Calculated properties

Compound & Symmetry & Method & n(0) & High-frequency dielectric constant & n(589 nm) & Long-wavelength birefringence & Optical birefringence at 589 nm & Abbe number (νd) \\
\hline
Pb3Ga3Ge2SbO14 & P321, #150 & r2SCAN shifted to the HSE06 gap & 1.99 & 3.95 & 2.04 & 0.002 & 0.001 & 29 \\